Calculated properties

Crystal; Space group; Case; Theory; Remark; Energy of substitution [eV]
L21 Co2FeSi; -; W-for-Fe substitution, 1/8 substitution; SevenNet-l3i5 (machine-learned potential); -; 0.93
triclinic Ge7S3SeTe3; P1, No. 1; Sn-for-Ge substitution (site 3 of 7), 1/14 substitution; WC; doubtful: it includes the strain energy of another functional's geometry; 0.08
trigonal MoN; P31c, No. 159; Mg-for-Mo substitution (site 1 of 2), 1/24 substitution; DFT (PBEsol); doubtful: a reported test of magnetic order or of stability may not show what is said of it; -0.33
enargite-type Cu3PS4; -; Pd-for-Cu substitution (site 1 of 2), 1/12 substitution; r2SCAN+rVV10; -; 0.91
rhombohedral KCd2Zn2As3; R-3m, No. 166; P-for-As substitution (4-fold site), 1/12 substitution; DFT (PBEsol); -; -0.04
cubic C; Fd-3m, No. 227; P substitutional, 1/32 substitution; DFT (PBEsol); -; 6.03
vacancy-ordered double perovskite Rb2SnCl6; Fm-3m; Ba substituting for Rb, 1 in 8; PBEsol+D3(BJ); doubtful: it includes the strain energy of another functional's geometry; -2.04
Au2Sb; P63/mmc; Sn substituting for Sb, 1 in 8; DFT (PBEsol); -; -0.40
D024 TiPd3; P63/mmc; Fe substituting for Ti (site 2 of 2), 1 in 12; SevenNet-0 (machine-learned potential); -; 2.00
orthorhombic Sc2Pt3IrGe4; C222, No. 21; Al-for-Ge substitution (site 1 of 3), 1/12 substitution; TM; doubtful: it includes the strain energy of another functional's geometry; -0.72
tetragonal Mg3Ge2; P4_32_12, No. 96; Ga-for-Ge substitution, 1/16 substitution; DFT-LDA; doubtful: it includes the strain energy of another functional's geometry; -0.04
Ta3RuSe8; Cm; Sb substituting for Se (site 3 of 4), 1 in 16; MS-PBEl; doubtful: it includes the strain energy of another functional's geometry; 1.94
wolframite-type GaTaO4; P2/c; Pt substituting for Ga, 1 in 4; MACE-MPA-0 (machine-learned potential); -; 4.29
orthorhombic CuBiHfS4; Imma, No. 74; Ti-for-Hf substitution, 1/4 substitution; r2SCAN+D3(BJ)-ATM; -; 0.97
trigonal Na2CdSTe; P3m1, No. 156; Hg-for-Cd substitution, 1/9 substitution; r2SCAN+D4; -; 0.82
cubic Fe11Si5; Pm-3m, No. 221; Mn-for-Fe substitution (next to 3 Fe and 5 Si), 1/22 substitution; MACE-MPA-0 (machine-learned potential); -; 0.09